First-principles data

MnIn$_2$SeS$_3$ (space group P1) by r2SCAN+rVV10 -> bulk modulus B 35 GPa
NbV$_6$W$_5$ (space group Immm) by DFT (r2SCAN) -> orbital-resolved DOS at E$_F$ for Nb 4d (eV⁻¹ per Nb atom) 0.99, orbital-resolved DOS at E$_F$ for V 3d (eV⁻¹ per V atom) 1.02, orbital-resolved DOS at E$_F$ for W 5d (eV⁻¹ per W atom) 0.64
LaYGe (space group I4/mmm) by DFT (r2SCAN) -> d$_{NN}$(Y–Ge) 3.09 Å, d$_{NN}$(La–Ge) 3.24 Å
BaOsO$_4$Br (space group C2/m) by r2SCAN+rVV10 -> unsigned on-site spin magnetic moment (Os, w/ SOC) 0.28 μB
LaFeGe$_2$ (space group Cmmm) by DFT (r2SCAN) -> plasma frequency 2.58 eV, Fermi velocity v$_F$ (rms) 3.09 ×10⁵ m/s, bulk resistivity × electron mean free path 25.1 ×10⁻¹⁶ Ω m², minimum plasma energy ħω_p 1.77 eV, maximum plasma energy ħω_p 3.31 eV, ρλ along the most favorable axis 17.6 ×10⁻¹⁶ Ω m²
monoclinic hafnium oxide, defect pair of a carbon dopant on an oxygen site and a strontium dopant on a hafnium site by DFT (r2SCAN) -> association energy (C$_{\mathrm{O}}^{4+}$ + Sr$_{\mathrm{Hf}}^{2-}$ → (C$_{\mathrm{O}}$–Sr$_{\mathrm{Hf}}$)$^{2+}$, energy cost of separating the pair) 2.72 eV, association energy (C$_{\mathrm{O}}^{1+}$ + Sr$_{\mathrm{Hf}}^{2-}$ → (C$_{\mathrm{O}}$–Sr$_{\mathrm{Hf}}$)$^{1-}$, energy cost of separating the pair) 1.17 eV, association energy (C$_{\mathrm{O}}^{0}$ + Sr$_{\mathrm{Hf}}^{2-}$ → (C$_{\mathrm{O}}$–Sr$_{\mathrm{Hf}}$)$^{2-}$, energy cost of separating the pair) 0.61 eV, association energy (C$_{\mathrm{O}}^{1-}$ + Sr$_{\mathrm{Hf}}^{2-}$ → (C$_{\mathrm{O}}$–Sr$_{\mathrm{Hf}}$)$^{3-}$, energy cost of separating the pair) -0.47 eV, association energy (C$_{\mathrm{O}}^{2-}$ + Sr$_{\mathrm{Hf}}^{2-}$ → (C$_{\mathrm{O}}$–Sr$_{\mathrm{Hf}}$)$^{4-}$, energy cost of separating the pair) -1.68 eV
Rh$_4$Au$_2$Ni$_5$ (space group P$\bar{1}$) by DFT (r2SCAN) -> magnetic moment per atom 0.67 μB per atom
C15 TiCo$_2$ (space group Fd$\bar{3}$m) by PBEsol+DMFT at 600 K with a fixed double counting -> DMFT magnetic-ion character of the band-edge states (lesser of the two edge values, 0 if there is no gap or a broad band defines it) 0.00 %
La$_2$Ni$_3$InGe$_4$ (space group P$\bar{4}$m2) by DFT (r2SCAN) -> germanium 4p occupation number per atom 2.9, DOS-weighted average of E − E$_F$ over occupied Ge 4p states -3.20 eV
Al (111)/GaSe monolayer junction by r2SCAN+rVV10 -> work of separation without relaxation 0.310 J/m^2, monolayer–substrate separation 3.40 Å, WF of the contact 4.07 eV
RbNa$_2$BN$_2$ (space group I4/mmm) by hybrid DFT (HSE06) -> calculated band gap 3.19 eV
Ni$_5$SnO$_4$(BO$_3$)$_2$ (space group Pnma) by r2SCAN+U -> C11 321 GPa, C12 114 GPa, C13 133 GPa, C22 265 GPa, C23 104 GPa, C33 363 GPa
Ba$_2$Au$_3$Bi$_5$ (space group Ibam) by r2SCAN+rVV10 -> Fermi-level DOS including spin-orbit effects 0.43 per eV per atom
CaYSbO (space group P4/nmm) by DFT (r2SCAN) (remark: metallic, and in good metals electrons carry most of the heat) -> B/G 2.00, longitudinal wave speed c$_L$ 4.96 km/s, shear-wave speed c$_s$ 2.72 km/s, Debye sound velocity v$_D$ 3.03 km/s, θ$_D$ 320 K, glass limit of κ$_{lat}$ 0.73 W/m·K
Ni$_3$Mn$_3$S$_8$ (space group R$\bar{3}$m) by DFT (r2SCAN) -> Mn-site V$_{zz}$ -0.52 ×10²¹ V/m², Mn-site field-gradient asymmetry parameter 0.94, Mn quadrupolar coupling magnitude 4.13 MHz, highest nuclear quadrupole resonance frequency of manganese 1.10 MHz
CdZnSeS (space group P3m1) by DFT (r2SCAN) -> density-of-states mass of conduction electrons 0.15 m₀, CB effective density of states at room temperature 1.4e+18 cm⁻³, energy separation to the next conduction band 1.78 eV, hole effective mass 1.0 m₀, m$_h$* (DOS) 1.8 m₀, effective DOS N$_v$ (T = 300 K) 6.1e+19 cm⁻³
La$_4$RhIrSe$_2$ (space group P2/m) by r2SCAN+rVV10 -> iridium 5d occupation number per atom 8.1, DOS-weighted average of E − E$_F$ over occupied Ir 5d states -2.54 eV, selenium 4p occupation number per atom 4.5, DOS-weighted average of E − E$_F$ over occupied Se 4p states -3.65 eV
KCe(CO$_3$)(PO$_4$) (space group P2$_1$) by DFT (r2SCAN) -> potassium 3p occupation number per atom 6.0, mean energy of the filled potassium 3p states measured from the valence band edge -11.20 eV, cerium 5d occupation number per atom 1.3, mean energy of the filled cerium 5d states measured from the valence band edge -3.75 eV, cerium 4f occupation number per atom 0.9, mean energy of the filled cerium 4f states measured from the valence band edge -1.52 eV
CuZnAs$_2$O$_7$ (space group P2$_1$/c) by DFT (r2SCAN) -> energy separation to the next valence band of the same spin 0.00 eV
Bi$_4$Te$_3$Se$_3$ (space group Cm) by hybrid DFT (HSE06) -> calculated direct band gap 0.66 eV, calculated band gap including spin-orbit coupling 0.20 eV, calculated direct band gap with SOC 0.21 eV
MgZrPt6 (space group P4/mmm) by DFT (r2SCAN) -> C$_{abs}$/V of a small sphere in water (400–700 nm) 8.3 μm²/μm³, C$_{abs}$/V of a small sphere in water (700–1350 nm) 3.9 μm²/μm³
Pd$_6$AgAu (space group P4/mmm) by DFT (r2SCAN) (remark: metallic, and in good metals electrons carry most of the heat) -> B/G 3.34, longitudinal wave speed c$_L$ 4.29 km/s, shear-wave speed c$_s$ 1.98 km/s, Debye sound velocity v$_D$ 2.24 km/s, θ$_D$ 267 K, glass limit of κ$_{lat}$ 0.74 W/m·K
Mo$_3$Ni$_2$Si$_3$ (space group Cmcm), (1 3 1) surface, no spin by DFT (r2SCAN) -> work function 4.85 eV
AgBi3O6 (space group P2/m), (10-1) surface, ending in half a plane of Bi over 2 O, from the bulk band edges by DFT (r2SCAN) -> surface ionization potential 5.49 eV
Cu$_5$SnP (space group P4/mmm) by DFT (r2SCAN) -> wavelength at the reflectance minimum 630 nm, R at the reflectance dip 42 %
chalcopyrite silver aluminum selenide, aluminum on the selenium site, in the growth that favours it most by r2SCAN with HSE06 band edges -> energy of defect formation with the Fermi level at the gap centre 4.30 eV
La$_3$Mg$_2$Zn$_9$ (space group Immm) by DFT (r2SCAN) -> C11 131 GPa, C12 51.6 GPa, C13 27.0 GPa, C22 97.2 GPa, C23 43.1 GPa, C33 103 GPa
CsCrTe$_2$O$_8$ (space group P$\bar{3}$) by DFT (r2SCAN) -> density-of-states mass of conduction electrons 0.69 m₀, CB effective density of states at room temperature 1.4e+19 cm⁻³, E(next same-spin CB) − E(lowest CB) 0.44 eV, hole effective mass 17 m₀, m$_h$* (DOS) 12 m₀, effective DOS N$_v$ (T = 300 K) 1.1e+21 cm⁻³
hexagonal C (0001)/Cu (110) interface, lattice match 4 by r2SCAN+rVV10 -> interfacial work of separation 0.537 J/m^2, shortest nearest-neighbour distance across the interface 2.45 Å, work function of C minus that of Cu -0.0965 eV
Bi$_5$Fe$_2$O$_{12}$ (space group C2/m) by r2SCAN+U -> vibrational free energy F$_{vib}$ at T = 50 K 50 meV atom⁻¹, vibrational free energy F$_{vib}$ at T = 100 K 47 meV atom⁻¹, vibrational free energy F$_{vib}$ at T = 200 K 34 meV atom⁻¹, vibrational free energy F$_{vib}$ at T = 298 K 12 meV atom⁻¹, vibrational free energy F$_{vib}$ at T = 600 K -95 meV atom⁻¹, vibrational free energy F$_{vib}$ at T = 1000 K -294 meV atom⁻¹
K$_3$Cm(AsO$_4$)$_2$ (space group P2$_1$/m) by DFT (r2SCAN) -> Cm spin moment magnitude (with SOC) 6.23 μB
amorphous Si52Al28B20 oxide by r2SCAN+rVV10 (remark: a learned potential made the glass) -> Cahill–Pohl κ$_{min}$ at room temperature 1.1 W/m·K, Cahill–Pohl κ$_{min}$ in the high-temperature limit 1.3 W/m·K, longitudinal wave velocity 5.95 km/s, transverse sound velocity 3.49 km/s